First-principles data

Within r2SCAN, Cu3FeGeS5 in P1 is found to have a net magnetic moment μ of 0.0 μ_B/atom.
AuSeBr in P21/c was studied in rev-vdW-DF2, where its net magnetic moment μ equals 0.0 μ_B/atom.
Within r2SCAN, Li2NiRu3Si2 in P-4m2 is found to have a net magnetic moment μ of 0.0 μ_B/atom.
Within r2SCAN, sodium orthogermanate in P-421c is found to have a net magnetic moment μ of 0.0 μ_B/atom.
Ba3Zr2Se3S4 in I4/mmm was studied in r²SCAN+rVV10, where its net magnetic moment μ equals 0.0 μ_B/atom.
Within r2SCAN, Sr2Mn5Sb4F2 in P-4m2 (remark: the magnetic order is undecided) is found to have a net magnetic moment μ of 0.4 μ_B/atom.
KSr3GeCl3 in Pm-3m was studied in HSEsol, where its net magnetic moment μ equals 0.0 μ_B/atom.
K2NaYP2 in P-4m2 was studied in r2SCAN, where its net magnetic moment μ equals 0.0 μ_B/atom.
TlBS2 in R-3m was studied in r²SCAN+rVV10, where its net magnetic moment μ equals 0.0 μ_B/atom.
Within HSE06, Si2O3(SO4) in I-4c2 is found to have a net magnetic moment μ of 0.0 μ_B/atom.
Ca7UGe8 in Cmm2 was studied in r2SCAN, where its net magnetic moment μ equals 0.0 μ_B/atom.
NaBi3O4I2 in Amm2 was studied in HSE06, where its net magnetic moment μ equals 0.0 μ_B/atom.
Within r2SCAN, PbOs2O4N2 in C2/m is found to have a net magnetic moment μ of 0.0 μ_B/atom.
Within optB86b-vdW, Ba2LaP2 in P-3m1 is found to have a net magnetic moment μ of 0.0 μ_B/atom.
LiThSb2 in P4/nmm was studied in r²SCAN+rVV10, where its net magnetic moment μ equals 0.0 μ_B/atom.
Zn2Mn3O8 in R-3m was studied in r²SCAN+U (remark: the magnetic order is undecided), where its net magnetic moment μ equals 0.0 μ_B/atom.
Mn3Co3BP2 in P-62m was studied in r2SCAN, where its net magnetic moment μ equals 1.3 μ_B/atom.
Within r2SCAN, BaTa2O6 in C2/m is found to have a net magnetic moment μ of 0.0 μ_B/atom.
Within r2SCAN, LuCrB4 in Cmmm is found to have a net magnetic moment μ of 0.0 μ_B/atom.
Cd2B2O5 in C2 was studied in r2SCAN, where its net magnetic moment μ equals 0.0 μ_B/atom.
Within r²SCANh, KAgC2O5 in P1 is found to have a net magnetic moment μ of 0.0 μ_B/atom.
Within r2SCAN, Lu3S4 in I4/mmm is found to have a net magnetic moment μ of 0.0 μ_B/atom.
CeMgPN in R-3m was studied in r2SCAN, where its net magnetic moment μ equals 0.0 μ_B/atom.
BaSrH3 in P-6m2 was studied in r2SCAN, where its net magnetic moment μ equals 0.2 μ_B/atom.
Within r2SCAN, ScCuAuZn in P4/nmm is found to have a net magnetic moment μ of 0.0 μ_B/atom.
Within r2SCAN, La3Tl in Pm-3m (remark: the magnetic order is undecided) is found to have a net magnetic moment μ of 0.3 μ_B/atom.
Within r²SCAN+rVV10, Rb3GeOS2 in C2/m is found to have a net magnetic moment μ of 0.0 μ_B/atom.
Within r²SCAN+D4, C3HSe in Cmcm is found to have a net magnetic moment μ of 0.0 μ_B/atom.
Within HSE06+D3, platinum disulfide in P-3m1 is found to have a net magnetic moment μ of 0.0 μ_B/atom.
Nb4Ir4Be3Ga4 in P-43m was studied in r2SCAN, where its net magnetic moment μ equals 0.0 μ_B/atom.
Within PBE+U, Gd6CdSi2Te14 in P3 is found to have a net magnetic moment μ of 0.0 μ_B/atom.
Re3B4C in P63/mmc was studied in r2SCAN, where its net magnetic moment μ equals 0.0 μ_B/atom.